DFT results

According to HSE, a (010)-oriented surface of NH₄NaMnP₂O₇·3H₂O (Cc) (outermost layer H, subsurface 2 H, from the bulk band edges) has a surface electron affinity of 0.63 eV.
According to HSE, a 2D sheet of ordered MoS₁.₄Se₀.₂Te₀.₄ (remark: doubtful) has an electron affinity of 3.93 eV.
At the r2SCAN+U level, a (21̄1̄4)-oriented surface of CoTiWO₆ (P3̄1c) (outermost layer a half layer of O, subsurface O, a half layer of O and CoTiW, from the bulk band edges) shows a surface electron affinity of 5.23 eV.
At the HSE level, a (110)-oriented surface of zircon-type ThGeO₄ (outermost layer 2 O, subsurface ThGe, from the bulk band edges) shows a surface electron affinity of 2.72 eV.
According to HSE, a (101)-oriented surface of Sr₂GaTaO₆ (I4/m) (outermost layer a half layer of Ga, subsurface O, from the bulk band edges) has a surface electron affinity of 0.02 eV.
According to r²SCAN, a (112̄0)-oriented surface of CsZnInCl₆ (P312) (12.9 Å thick) has a surface electron affinity of 3.57 eV.
According to HSEsol, a (112̄0)-oriented surface of LuBiO₂ (R3̄m) (3.4 Å thick) (remark: doubtful: this k-mesh is coarse for a metal) has a surface electron affinity of 3.63 eV.
At the HSE level, a (100)-oriented surface of SmCrS₃ (Pnma) (outermost layer S, subsurface Sm, from the bulk band edges) (remark: 4f levels left out) shows a surface electron affinity of 4.97 eV.
According to r²SCAN, a (110)-oriented surface of RbInP₂O₇ (P2₁/c) (outermost layer O, subsurface a half layer of Rb₂O₂ and Rb, from the bulk band edges) has a surface electron affinity of 2.16 eV.
According to HSE, a (112̄0)-oriented surface of La₃AgGeS₇ (P6₃) (outermost layer a half layer of Ag₂Ge₂S₂, subsurface S, from the bulk band edges) has a surface electron affinity of 3.31 eV.
At the HSE level, a (011̄2)-oriented surface of Ba₃WO₆ (R3̄) (outermost layer Ba, subsurface BaO₂, from the bulk band edges) shows a surface electron affinity of 0.21 eV.
According to r²SCAN, a (112̄0)-oriented surface of LuCuO₂ (R3̄m) (outermost layer LuCuO₂, subsurface LuCuO₂, from the bulk band edges) has a surface electron affinity of 1.54 eV.
At the HSE level, a (010)-oriented surface of ScBi₂AlO₆ (P2₁/c) (5.6 Å thick) shows a surface electron affinity of 2.64 eV.
According to GGA-PBEsol, a (010)-oriented surface of ordered Sr₀.₂Ca₀.₈O (C2/m) (5.1 Å thick) has a surface electron affinity of 1.73 eV.
According to HSE, a (100)-oriented surface of SrMgF₄ (Cmc2₁) (outermost layer SrMgF₄, subsurface SrMgF₄, from the bulk band edges) has a surface electron affinity of -0.17 eV.
At the r²SCAN level, the (10-11) surface of Y3ScO6 (R-3) (ending in half a plane of Y over O, from the bulk band edges) shows a surface electron affinity of 0.38 eV.
According to r2SCAN+rVV10, a (111)-oriented surface of C₁₂H₁₆AgBF₄N₄O₂ (P4̄) (outermost layer N (out of CN), subsurface 2 H (out of CH₂N), a half layer of C, HF, H, C₃H₃, a half layer of H and CH, from the bulk band edges) has a surface electron affinity of 1.75 eV.
At the TASK level, a 2D sheet of P (P3̄m1) (thickness 1 layer) shows a surface electron affinity of 3.74 eV.
According to r²SCAN, a (113̄)-oriented surface of NaPr₂IrO₆ (P2₁/c) (outermost layer O, subsurface 2 O, from the bulk band edges) (remark: 4f levels left out) has a surface electron affinity of 4.15 eV.
According to r2SCAN+U, the (011) surface of Gd3MoO7 (P212121) (ending in half a plane of O over O, O, 2 O, 2 O, 3 Gd, 2 Mo, 3 Gd, 2 O, 2 O, O, O, 2 O and 2 O, from the bulk band edges) has a surface electron affinity of 3.40 eV.
At the HSE level, a (102)-oriented surface of Sr₂Sc₂(B₂O₅)(BO₃)₂ (P1̄) (outermost layer O, subsurface O and 2 O, from the bulk band edges) shows a surface electron affinity of 0.48 eV.
At the r2SCAN+rVV10 level, a (001)-oriented surface of ordered Mg₀.₂Hg₀.₈Te (I4̄m2) (outermost layer a half layer of Hg, subsurface Te, Hg, Te and Mg, from the bulk band edges) shows a surface electron affinity of 4.88 eV.
According to r²SCAN, the (110) surface of Aurivillius-phase SrBi2Ta2O9 (Cmc21) (ending in O over BiO and TaO, from the bulk band edges) has a surface electron affinity of 3.93 eV. When SrBi2Ta2O9 (Cmc21) is measured, the surface electron affinity is 3.4 eV (film, XPS).
According to r²SCAN, a (010)-oriented surface of ordered Mg₀.₄Zn₀.₆S₀.₂Se₀.₈ (Cm) (8.1 Å thick) has a surface electron affinity of 3.34 eV.